DFT results

Task: estimate the r2SCAN result for h-ZrRuP (P-62m).
Answer: volume-specific absorption cross-section σ_abs/V of a small sphere in H₂O (400–700 nm) 10 μm²/μm³ and volume-specific absorption cross-section σ_abs/V of a small sphere in H₂O (700–1350 nm) 4.3 μm²/μm³

Task: estimate the a fit to the RPA's screening (on r2SCAN's bands) result for KBaBi (P63/mmc).
Answer: screening wavenumber 1.09 Å⁻¹

Q: What does r2SCAN give for Ti3NiPd3 (C2/m)?
A: The magnetic polarization J is 0.056 T and the spin polarization of the density of states at the Fermi level is -4 %.

Q: What does r2SCAN+rVV10 give for C2/c Ta6S(10-1) on P42/nmc HfO2(001)?
A: The minimum distance across the interface d_min is 2.07 Å and the interface dipole potential step ΔV is -0.41 eV.

Task: estimate the DD-r2SCANH with spin-orbit coupling result for GaAlH4SeSBrCl5 (P1).
Answer: Eg^dir − Eg (DD-r2SCANH) 0.00 eV

Task: estimate the GFN1-xTB (tight binding) result for B₄P₂AsSb (R3m).
Answer: mean atomic volume 13.3 Å^3/atom

Q: What does HSEsol give for ordered Sc₀.₂₅Ga₀.₂₅Al₀.₅N (Cmmm) (pressurized to 8 GPa)?
A: The theoretical smallest direct gap is 3.495 eV.

Task: estimate the r2SCAN result for Ti₃In (Pm-3m).
Answer: mean atomic volume 18.7 Å^3/atom

Task: estimate the r2SCAN result for WFeNiIr (I-4m2).
Answer: tungsten site moment -0.23 μB, iron site moment 2.78 μB, nickel site moment 0.18 μB and iridium site moment 0.13 μB

Task: estimate the HSE06 result for TaRh₂Al (Fm-3m).
Answer: theoretical electronic band gap 0.00 eV

Task: estimate the r2SCAN result for Sc₆NbIn₅ (Cmmm).
Answer: total magnetic moment per atom 0.00 Bohr magnetons per atom

Task: estimate the r2SCAN result for Zr3Al (Pm-3n).
Answer: volume-specific absorption cross-section σ_abs/V of a small sphere in H₂O (400–700 nm) 15 μm²/μm³ and volume-specific absorption cross-section σ_abs/V of a small sphere in H₂O (700–1350 nm) 4.0 μm²/μm³

Task: estimate the r2SCAN with HSE06 band edges result for the point defect Hᵢ in Sc₂S₃ (P-1) (Δμ at the growth limit of lowest defect ΔHf).
Answer: midgap formation energy 1.06 eV

Task: estimate the r2SCAN result for Ca₄Pd₂Pt (R-3m).
Answer: DOS at EF with SOC 0.50 per eV per atom

Task: estimate the r2SCAN+rVV10 with HSE06 band edges result for the Na₂PtO₂(001)/AlP(110) heterointerface.
Answer: band offset VBM(Na₂PtO₂) − VBM(AlP) 1.14 eV and band offset CBM(Na₂PtO₂) − CBM(AlP) 2.07 eV

Q: What does r2SCAN give for MnV2Se4 (C2/m)?
A: The Curie–Weiss θ is 157 K.

Q: What does r2SCAN give for ordered Ba₀.₅Ca₀.₅O (Pnma) (remark: without LO-TO splitting)?
A: The ω_max(Γ) is 502 cm⁻¹.

Q: What does AM05 give for the (010) surface of P4N6O (Pnnm) (10.3 Å film) (remark: doubtful: it includes the strain energy of another functional's geometry)?
A: The E_surf is 1.18 J/m².

Task: estimate the r2SCAN result for a V_As-Hᵢ pair in zinc-blende BAs (remark: v_As–H_i(0) can rearrange into a lower defect; v_As–H_i(-1) can rearrange into a lower defect; v_As–H_i can rearrange into a lower defect).
Answer: charge-state transition level (0/-) referenced to the VBM 0.62 eV

Q: What does r2SCAN+U give for BaCu6O4 (Pnna) (temperature: 300)?
A: The largest eigenvalue of κ_lat (r2SCAN+U, phonon BTE, T = 300 K) is 1.08 W/(m K), the average lattice thermal conductivity of the isotopically pure crystal at room temperature (BTE, r2SCAN+U) is 0.98 W/(m K), the r2SCAN+U BTE 4ph share of heat-carrying phonon scattering at room temperature is 17.5 %, the r2SCAN+U BTE phonon MFP at 50% thermal conductivity accumulation at room temperature is 12.7 nm, the κL along a at room temperature (BTE, r2SCAN+U) is 0.81 W/(m K) and the r2SCAN+U phonon thermal conductivity in the b direction at room temperature from the Boltzmann transport equation is 1.08 W/(m K).

Q: What does PET-MAD-S 1.6+D3(BJ) (machine-learned potential) give for TiSnPtS6 (R3) (at 2 GPa)?
A: The min. optical phonon freq. at Γ (imag. as negative) is 62.87 cm⁻¹.

Task: estimate the r2SCAN+rVV10 result for Pt(IO₃)₄ (P-1).
Answer: theoretical electronic band gap 2.22 eV

Q: What does r2SCAN give for Ba₅Sr₄ (I4/mmm)?
A: The shortest Sr–Sr bond length is 4.22 Å and the shortest Ba–Ba bond length is 4.30 Å.

Q: What does PBEsol give for ordered Mg₀.₅Cd₀.₂₅Zn₀.₂₅Se₀.₇₅S₀.₂₅ (Cm)?
A: The mean atomic volume is 24.7 Å^3/atom.